According to PBEsol, Mo4CH2 (Pbam) has a shear elastic modulus of 177 GPa and an E of 442 GPa. According to r2SCAN, Ir2Rh4Zr2B (I4/mmm) has a real permittivity ε′ at 633 nm of 13 and an ε″(633 nm) of 23. According to PBEsol, ZrTaNbRu3 (P4mm) has a calculated energy gap of 0.00 eV. At the GW (G0W0 from HSE06) level, TaLaBa2O6 (C2/m) (-3% biaxial strain in the (001) plane) shows a calculated smallest valence-to-conduction band gap at the same k-point of 5.656 eV. According to r2SCAN, Pt2FeV (Pmmn) (remark: metallic, and in good metals electrons carry most of the heat) has a K/μ of 2.04, a longitudinal sound velocity v_L of 4.84 km/s, a transverse speed of sound of 2.64 km/s, a Debye sound velocity v_D of 2.94 km/s, a Debye temperature of 363 K and a glass limit of κ_lat of 0.97 W/m·K. At the r2SCAN+rVV10 level, Al2SeSCl2 (Cm) shows an energy above the hull (EAH) of 18 meV per atom, a cohesive energy per atom of 4.08 eV per atom and a crystallographic density D_x of 2.62 g cm⁻³. At the r2SCAN+U level, Cr4CaO8 (R-3m) shows a σ_abs/V for a small spherical nanoparticle in water at λ = 400–700 nm of 1.8 μm²/μm³ and a σ_abs/V for a small spherical nanoparticle in water at λ = 700–1350 nm of 7.4 μm²/μm³. According to r2SCAN+rVV10, Sc2TaS5 (P-1) has a volume per atom of 20.7 Å³/atom. At the r2SCAN level, InAu (Cmcm) shows a σ_abs/V for a small spherical nanoparticle in water at λ = 400–700 nm of 8.6 μm²/μm³ and a σ_abs/V for a small spherical nanoparticle in water at λ = 700–1350 nm of 2.3 μm²/μm³. According to r2SCAN+D3(BJ), a neutral Se interstitial in HfZr3Se6Te2 (P3m1) (36-atom cell) has an electronic density of states near the Fermi level (within about 0.4 eV) of 0.220 states/eV per atom. At the r2SCAN+SOC level, D022 Al3V (remark: The undoped crystal's own electrons and holes change the coefficient by 10 μV/K or more up to 10²¹ per cm³ at 300 K, up to 10²¹ at 600 K and up to 10²¹ at 900 K, and the second set's often at heavier doping and lower temperature too. Those values hang on the overlap, and on giving electrons and holes the same relaxation time. HSE06 gives these bands no gap) shows an intrinsic carrier concentration at 300 K of 3.3e+20 cm⁻³, an intrinsic carrier concentration at 600 K of 4.6e+20 cm⁻³ and an intrinsic carrier concentration at 900 K of 6.3e+20 cm⁻³. At the HSE06 level, Li on Mg's site next to N on O's site in MgO (Fm-3m) shows a trap level E_t − E_v (3+/0) of 1.25 eV, a trap depth E_c − E_t (3+/0) of 5.29 eV, a trap level E_t − E_v (0/-) of 1.71 eV, a trap depth E_c − E_t (0/-) of 4.83 eV, a trap level E_t − E_v (-/2-) of 3.38 eV and a trap depth E_c − E_t (-/2-) of 3.16 eV. At the r2SCAN level, perovskite TiGdO3 shows an on-site magnetic moment m_Gd of 6.80 μ_B and an on-site magnetic moment m_Ti of -0.62 μ_B. At the r2SCAN+U+rVV10 level, Mo3CsI3Cl4 (P-31c) shows a volume per atom of 33.2 Å³/atom. At the r2SCAN level, Ca6GaN5 (P63/mcm) (at 300 K) shows a cubic anharmonicity of the forces at classical thermal amplitudes as a percentage of the harmonic term of 17, a four-phonon scattering as a percentage of all scattering of heat-carrying phonons of 15 and a tunnelling contribution as a percentage of thermal conductivity of 15. According to r2SCAN+rVV10, fcc Pt(111)/trigonal SiO2(01-11) has a shortest interfacial contact distance of 2.16 Å and a dipole potential step across the interface of 0.105 eV. At the HSE06 level, C on O's site next to Ca on Zr's site in monoclinic ZrO2 (P21/c) (remark: the host may rearrange around C_O–Ca_Zr(+2)) shows a spin magnetic moment in the +2 charge state of 0 μ_B. At the r2SCAN level, In8Ag3Ba3 (C2/m) shows a formation energy per atom of -0.40 eV per atom. According to r2SCAN, CdHg3Zn2Se6 (Cm) has a formation energy per atom of -0.51 eV per atom. According to r2SCAN, ZnCuAs (P63mc) has a volume per atom of 17.7 Å³/atom. At the HSE12s level, the (11-20) facet of KPF6 (R-3) (7.3 Å film) shows a VBM depth below vacuum of 11.59 eV. According to MACE-MPA-0+D3(BJ) (machine-learned potential), MgCaAsCl (R-3m) (at 6 GPa) (remark: without LO-TO splitting) has a maximum zone-center phonon frequency (no LO-TO splitting) of 318 cm⁻¹. According to G0W0 from r2SCAN, TcTa (Pm-3m) (start: r²SCAN) has a quasiparticle residue Z_F at the Fermi surface in G₀W₀ starting from r2SCAN of 0.74, a band narrowing at E_F from r2SCAN to G0W0 of 2 % and an occupied quasiparticle bandwidth from one-shot GW on r2SCAN of 8.27 eV. At the r2SCAN level, Ag4MgSb (C2/m) shows a Sb quadrupolar coupling constant C_Q (absolute value) of 169 MHz and a maximum antimony nuclear quadrupole resonance (NQR) frequency of 49.6 MHz. At the r2SCAN+rVV10 with HSE06 band edges level, a cubic HfC(100)/tetragonal AgInS2(110) stack (remark: this method failed a lab check: a barrier's change between two metals on one substrate) shows a Schottky barrier height for electrons of 0.43 eV and a Schottky barrier height for holes of 1.02 eV. According to r2SCAN, face-centered cubic Pb has a T_c using a Morel–Anderson pseudopotential μ* of 0.10 of 7.5 K and a T_c using a Morel–Anderson pseudopotential μ* of 0.16 of 6.0 K. According to r2SCAN, the (La_Hf–Ta_Hf) defect complex in ZrHfO4 (Pc) (an ordered alloy) (remark: some electrons of La_Hf–Ta_Hf(-4) may be the host's own; some electrons of La_Hf–Ta_Hf(-5) may be the host's own; La_Hf–Ta_Hf(-5) may not be converged) has a trap level E_t − E_v (4-/5-) of 4.50 eV. According to r2SCAN+SOC, Ni9La2Ba (R-3m) has a La orbital magnetic moment (spin quantization axis along c) of -0.003 μ_B and a La orbital moment for magnetization along the a axis of -0.003 μ_B. At the r2SCAN with HSE06 band edges level, crystalline Tl on amorphous ZrO2 with 2 O/nm² between them (remark: a learned potential made the glass; doubtful) shows a Schottky barrier height for holes of 3.213 eV. At the r2SCAN+SOC level, Sr5Sb3F (I4/mcm) (remark: The undoped crystal's own electrons and holes change the coefficient by 10 μV/K or more up to 10¹⁸ per cm³ at 900 K, and the second set's often at heavier doping and lower temperature too. Those values hang on the gap, and on giving electrons and holes the same relaxation time. r2SCAN usually makes a gap too narrow. HSE06 gives these bands a gap of 0.99 eV) shows a S_undoped(600 K) with DOS scattering of 471 μV K⁻¹ and a S_undoped(900 K) with DOS scattering of 297 μV K⁻¹. According to r2SCAN, Sn2V5Nb (P-4m2) has a DOS at E_F of 0.79 per eV per atom. According to r2SCAN+rVV10, Sr4SbAsI2 (P2/m) has a main component V_zz of the EFG tensor at Sb of 5.31 ×10²¹ V/m², a Sb quadrupolar asymmetry parameter η_Q of 0.58, a Sb quadrupolar coupling constant C_Q (absolute value) of 69.8 MHz, a maximum antimony nuclear quadrupole resonance (NQR) frequency of 19.8 MHz, a main component V_zz of the EFG tensor at As of 3.83 ×10²¹ V/m² and an As quadrupolar asymmetry parameter η_Q of 0.54.